rhombohedral MnAl₂PbO₆ [R3] was studied in LDA (remark: not the ground state), where its net magnetic moment equals 3.0 μB per formula unit. Within revPBE, orthorhombic Y-124 [Cmmm] is found to have a net magnetic moment of 0.00 μB per formula unit. kagome iron monogermanide was studied in r²SCAN (remark: other calculations of this phase find no net moment), where its net magnetic moment equals 2.00 μB per formula unit. Within r²SCAN, orthorhombic Ba₂YAlTe₅ [Cmc2₁] is found to have a net magnetic moment of 0.00 μB per formula unit. rhombohedral CoSnBr₆ [R3̄] was studied in HSE (remark: another spin order may be lower), where its net magnetic moment equals 3.00 μB per formula unit. Within r2SCAN+rVV10, Pt2ThSe2S2 [C2/c] is found to have a net magnetic moment of 0.00 μB per formula unit. Within r²SCAN, rhombohedral AgMo₆S₈ [R3̄] is found to have a net magnetic moment of 0.00 μB per formula unit. tetragonal Mn₂AsSe [I4₁/amd] was studied in r²SCAN (remark: the magnetic order is undecided), where its net magnetic moment equals 8.94 μB per formula unit. Within vdW-DF2, orthorhombic MnPdPtNi [Pmmm] is found to have a net magnetic moment of 4.63 μB per formula unit. tetragonal Pt₅Ni₄Au [P4/mmm] was studied in GGA-PBEsol (remark: another spin order may be lower), where its net magnetic moment equals 3.96 μB per formula unit. Within GGA-PBEsol, Ba2NiO2F2 [I4/mmm] (remark: another spin order may be lower) is found to have a net magnetic moment of 1.10 μB per formula unit. rhombohedral CsTl₂V₃F₁₂ [R3̄m] was studied in r2SCAN+U, where its net magnetic moment equals 6.00 μB per formula unit. cubic Cs₂KCrBr₆ [Fm3̄m] was studied in HSE12 (remark: other calculations of this phase find no net moment), where its net magnetic moment equals 3.0 μB per formula unit. LiRuO2F2 [I41md] was studied in r²SCAN, where its net magnetic moment equals 0.00 μB per formula unit. rhombohedral ZnBeTe₂ [R3m] was studied in r2SCAN+rVV10, where its net magnetic moment equals 0.00 μB per formula unit. CsLiPtSe3 [C2/m] was studied in GGA-PBE, where its net magnetic moment equals 0.00 μB per formula unit. Within r²SCAN, cubic La₄AlS₃ [Pm3̄m] is found to have a net magnetic moment of 0.00 μB per formula unit. FeCo5 [P-62m] was studied in r²SCAN, where its net magnetic moment equals 11.24 μB per formula unit. orthorhombic V₂SiO₄ [Imma] was studied in r²SCAN, where its net magnetic moment equals 0.00 μB per formula unit. Within r2SCAN+rVV10, tetragonal LaTiAs₂ [P4/nmm] is found to have a net magnetic moment of 0.00 μB per formula unit. Within optB86b-vdW, Ta5Se2 [I4/mmm] is found to have a net magnetic moment of 0.00 μB per formula unit. cubic PbCaFeBiO₆ [F4̄3m] was studied in GGA-PBE (remark: another spin order may be lower), where its net magnetic moment equals 2.93 μB per formula unit. rhombohedral ScSb₂FeO₆ [R3m] was studied in r²SCAN (remark: another spin order may be lower), where its net magnetic moment equals 5.00 μB per formula unit. Within PBE+U, orthorhombic CrV₃O₆F₂ [Amm2] (remark: another spin order may be lower) is found to have a net magnetic moment of 7.00 μB per formula unit.